We ran r²SCAN+rVV10 on a (1 0 1)-oriented surface of GaScAg₂Se₄ (I-4, #82) (top layer Ag, then Se, from the bulk band edges) and found that its surface electron affinity is 4.4 eV.

When BaRh2P4 (I4/mmm) is calculated with DFT (r2SCAN), the plasma frequency is 4.21 eV, the rms Fermi velocity is 5.46 ×10⁵ m/s, the resistivity times mean free path is 16.2 ×10⁻¹⁶ Ω m², the lowest plasma frequency is 3.46 eV, the highest plasma frequency is 4.53 eV and the resistivity times mean free path along best axis is 13.7 ×10⁻¹⁶ Ω m².

When non-crystalline O₀.₆In₀.₂Ga₀.₂ is calculated with r²SCAN+rVV10 (remark: a learned potential made the glass), the harmonic heat capacity (100 K) is 0.182 J/(g K), the harmonic heat capacity (150 K) is 0.265 J/(g K), the harmonic heat capacity (200 K) is 0.329 J/(g K), the harmonic heat capacity (250 K) is 0.376 J/(g K), the harmonic heat capacity (300 K) is 0.411 J/(g K) and the harmonic heat capacity (400 K) is 0.456 J/(g K).

When KCsPoO₃ (P-3m1, #164) is calculated with hybrid DFT (HSE06), the computed band gap is 4.4 eV.

When ordered PbGe₀.₂₅Sn₀.₇₅ (Amm2, #38) (ε_biax = -2.4% in the (010) plane) is calculated with DFT (r2SCAN), the longest distance from Pb to its first shell of neighbours is 2.972 Å and the strain normal to the (010) plane is 1.920 %.

We ran DFT (r2SCAN) on AgCrTi₂ (P4/mmm, #123) and found that its computed band gap is 0.0 eV.

When non-crystalline In₀.₅₆Zn₀.₂₈Al₀.₁₆O₁.₃₆ is calculated with r²SCAN+rVV10 (remark: a learned potential made the glass), the density is 6.071 g/cm³, the Young's modulus is 104.383 GPa, the mean coordination of the cations is 5.036, the mean bond length is 2.068 Å and the formation energy is -1.962 eV/atom.

When conduction electrons in Bi₂Mg₂Ba (P-3m1, #164) is calculated with r²SCAN+SOC (remark: The undoped crystal's own electrons and holes change the coefficient by 10 μV/K or more up to 10¹⁸ per cm³ at 600 K and up to 10¹⁹ at 900 K, and the second set's often at heavier doping and lower temperature too. Those values hang on the gap, and on giving electrons and holes the same relaxation time. r2SCAN usually makes a gap too narrow. HSE06 gives these bands a gap of 0.50 eV), the highest power factor over relaxation time (300 K) is 17 ×10¹⁰ W/(m K² s), the highest power factor over relaxation time (600 K) is 45 ×10¹⁰ W/(m K² s) and the highest power factor over relaxation time (900 K) is 74 ×10¹⁰ W/(m K² s).

When ordered CaRh₂Sn₁.₅Ge₀.₅ (P-4m2, #115) is calculated with DFT (r2SCAN), the states at the Fermi level is 0.48 per eV per atom.

We ran EAM (force field) on a (10-10)-oriented surface of Mo₇Ta (R-3m, #166) (5.1 Å thick) and found that its surface energy is 2.5 J/m2.

When GePtO4 (Cmmm) is calculated with DFT-PBEsol, the lowest optical phonon at the zone centre (negative if imaginary) is -87.74 cm⁻¹.

We ran r²SCAN+rVV10 with HSE06 band edges on a SnF₄(001) [I4/mmm]/CuAlTe₂(110) [I-42d] heterostructure and found that its valence offset (film less substrate) is -4.76 eV and its conduction offset (film less substrate) is -1.33 eV.